Simulation summary

## P3221 SiO2(10-10) on P63mc AlN(10-10), fit 2
r2SCAN+rVV10 results
shortest interatomic distance across the interface: 1.73 Å

## ordered Mg0.4Cd0.4Zn0.2S (Cm)
WC results
computed minimum vertical band gap: 1.895 eV

## La2O3(0001) covered by Al(111)
r2SCAN+rVV10 results
remark: this method failed its lab check
interface separation energy: 1.04 J/m²
metal–substrate work of adhesion Wa (not exceeding 2σ_metal): 1.04 J/m²
equilibrium contact angle: 89 degrees

## Fe2HKMn4O12 (C2/m)
HSE results
bulk modulus calculated with the HSE06 hybrid functional: 116 GPa
shear modulus (HSE06): 63 GPa
HSE06 Young's modulus: 161 GPa

## BPd4Pt2 (Fddd)
r²SCAN results
formation energy from the elements: -0.2 eV atom⁻¹

## Mo2NiTi3 (P4/mmm)
r²SCAN results
resistivity ρ at 300 K: 36 μΩ cm

## InAs(110) (F-43m) contacted by TaP(101) (I4_1md)
r2SCAN+rVV10 with HSE06 band edges results
remark: this method failed a lab check: a barrier's change between two metals on one substrate
n-type barrier height: -0.33 eV
p-type barrier height: 0.62 eV

## AlCuOSe (P4/nmm)
HSE06+SOC results
intrinsic a-axis conductivity per unit relaxation time (σa/τ) at T = 300 K: 40 ×10¹⁸ per Ω m s
intrinsic a-axis conductivity per unit relaxation time (σa/τ) at T = 600 K: 51 ×10¹⁸ per Ω m s
intrinsic a-axis conductivity per unit relaxation time (σa/τ) at T = 900 K: 65 ×10¹⁸ per Ω m s
ratio of c-axis electrical conductivity to relaxation time at 300 K without doping: 13 ×10¹⁸ per Ω m s
ratio of c-axis electrical conductivity to relaxation time at 600 K without doping: 14 ×10¹⁸ per Ω m s
ratio of c-axis electrical conductivity to relaxation time at 900 K without doping: 14 ×10¹⁸ per Ω m s

## AlSiAsS (P3m1)
r2SCAN+rVV10 results
electron DOS effective mass: 1.4 mₑ
Nc at 300 K: 4.2e+19 cm^-3
energy separation between the two lowest conduction bands: 0.62 eV
mh*: 0.55 mₑ
hole density-of-states effective mass: 1.3 mₑ
effective DOS Nv (T = 300 K): 3.7e+19 cm^-3

## As4CdIn4S (R3m), Gd substituting for Cd
HSE results
remark: 4f levels left out
charge-state transition level (+1/0) referenced to the VBM: 0.47 eV
donor ionization energy (+1/0): 0.00 eV

## (100)-oriented GaIrTi6 surface (Pm-3)
DFT-LDA results
WF: 4.0 eV

## HfInScZn (P4mm)
r²SCAN results
minimum hafnium–zinc bond distance d_min: 2.86 Å
minimum scandium–zinc bond distance d_min: 2.90 Å
minimum scandium–indium bond distance d_min: 3.10 Å

## AgBO14S4 (P2_1/c)
r²SCAN results
mean Bader effective charge QB of Ag: 0.87 e
mean Bader effective charge QB of B: 2.45 e
mean Bader effective charge QB of S: 3.95 e
mean Bader effective charge QB of O: -1.37 e

## O6SbScZn2 (R3)
r²SCAN results
Fröhlich polaron constant α of conduction electrons: 1.56
electron polaron stabilization energy: 107 meV
polaron effective mass m*p (electron): 0.46 mₑ
hole Fröhlich coupling constant: 5.56
mean longitudinal optical phonon energy: 67 meV

## Sc5AsTe5 (C2/m)
r2SCAN+rVV10 results
real part of the relative permittivity at 633 nm: 9.6
imaginary part of the dielectric function at 633 nm: 6.9

## FeLa3MnS7 (P6_3), at 600 K
r²SCAN results
50% thermal conductivity accumulation frequency: 35 cm^-1
90% thermal conductivity accumulation frequency: 93 cm^-1

## AgAlCl6Cs2 (P-3m1)
r2SCAN+rVV10 results
formation energy from the elements: -1.9 eV atom⁻¹

## OSc2 (P-3m1)
r²SCAN results
log-log slope of magnetic moment versus volume: -0.39
modulus of hydrostatic compression: 111 GPa

## Bi2Sc5Si2 (Cmce)
r2SCAN+rVV10 results
V/N: 22 Å³ per atom

## FeGaMn (Pnma)
r²SCAN results
largest on-site spin moment (sphere-integrated): 3.44 μ_B
mean spin splitting ⟨ΔEs⟩ of the filled bands (topmost 1 eV): 0.047 eV
splitting between spin-up and spin-down bands averaged over the bottom 1 eV of empty states: 0.095 eV
max. current spin polarization P_max: 18 %
total energy of the lowest non-AM ordering minus that of the lowest AM ordering: 11 meV per magnetic atom

## Pb5Ti5O14 (P1), interstitial H
r2SCAN with HSE06 band edges results
remark: further charges may be stable
no-phonon line energy for hole trapping by the defect in charge state 0: 1.22 eV

## Cs3Dy2LaSe6 (C2/m)
HSE results
remark: 4f levels left out
computed Eg^dir: 3.05 eV

## GeO6Se2 (P2_1/c), H in an interstitial position, in the growth that favours it most
r2SCAN with HSE06 band edges results
defect formation energy of the +1 charge state for EF at the valence band edge: -1.62 eV
defect formation energy of the 0 charge state for EF at the valence band edge: 1.59 eV
defect formation energy of the -1 charge state for EF at the valence band edge: 5.79 eV

## WMoTe4 (Cmm2)
r2SCAN+rVV10 results
in-plane me*: 0.78 mₑ
electron DOS effective mass: 1.8 mₑ
Nc at 300 K: 6.3e+19 cm^-3
energy separation between the two lowest conduction bands: 0.04 eV
mh*: 1.1 mₑ
in-plane hole mass: 0.90 mₑ

## Cd2Ga2O5 (R3m), on the lattice of Cd2In2O5
r²SCAN results
remark: without LO-TO splitting
maximum zone-center phonon frequency (no LO-TO splitting): 511 cm^-1

## CaBi2O6 (P-31m), at 600 K
r²SCAN results
third-order force as a percentage of the second-order force for classical thermal displacements: 21
percent 4-phonon contribution to τ⁻¹ of heat-carrying phonons: 8
Wigner coherence term as a percentage of total κL: 9

## (10-1)-oriented CsF8Ga4H3O4 surface (P1)
r²SCAN results
E_surf: 0.7 J/m²

## ILaO5 (C2/c)
r²SCAN results
hole mass 2° off the bc-plane normal: 2.4 mₑ
b-axis hole effective mass: 3.2 mₑ
hole effective mass at 2° from the c axis: 9.1 mₑ

## rorisite (CaClF), (103) slab, outermost layer CaCl, subsurface F
r²SCAN results
outward displacement of the outermost Cl atoms relative to the slab centre: 0.15 Å
outward displacement of the outermost Ca atoms relative to the slab centre: -0.35 Å

## CaGa2Pd2Y (P-3m1)
r²SCAN results
real part of the relative permittivity at 633 nm: -7.0
imaginary part of the dielectric function at 633 nm: 6.8

## HgO4Te (P2/c)
HSEsol results
computed Eg^dir: 3.22 eV
computed band gap with SOC: 2.61 eV
calculated density: 7.76 g/cm3
signed distance to the hull of all other phases (positive above): -16 meV per atom

## As6In7P (R3m), at 2 GPa
r²SCAN results
min. optical phonon freq. at Γ (imag. as negative): 25.64 cm^-1